YFe2B2 in I4/mmm by DFT (r2SCAN) → total magnetic moment 2.94 μB/formula unit
orthorhombic Co3SiP5 in Pmn2_1, no. 31 by DFT-PBEsol → total magnetic moment 0.00 μB/formula unit
CoWO3(SeO4) in Pmn21 by r2SCAN+U+rVV10 → total magnetic moment 0.00 μB/formula unit
Li3MnFe3O8 in R-3m by r2SCAN+U → total magnetic moment 0.00 μB per formula unit
hexagonal titanium molybdenum nitride (TiMoN2) in P6_3/mmc, no. 194 by DFT (r2SCAN) → net magnetic moment 0.00 μB per formula unit
orthorhombic Y-Sc-Sn compound Y5Sc5Sn6 in Amm2, no. 38 by DFT (r2SCAN) → net moment per formula unit 1.30 μB
rhombohedral thallium nickel manganese oxide (Tl2NiMnO6) in R3, no. 146 by r2SCAN+U (remark: the magnetic order is undecided) → net magnetic moment 1.0 μB per formula unit
Ag8CuMg15Ga7SnS32 in P1 by HSEsol → total magnetic moment 0.00 μB per formula unit
orthorhombic lanthanum aluminum nitride (LaAlN2) in P2_12_12_1, no. 19 by DFT (r2SCAN) → magnetic moment per formula unit 0.00 μB
TiTaAlC in P-3m1 by DFT (r2SCAN) → total spin moment 0.00 μB per formula unit
tetragonal V-Pd-Ga compound V2Pd2Ga in I4/mmm, no. 139 by DFT-PBE → total magnetic moment per formula unit 0.00 μB
triclinic Bi7IrSb24S48 in P1, no. 1 by r2SCAN+D4 → net magnetic moment 0.00 μB/formula unit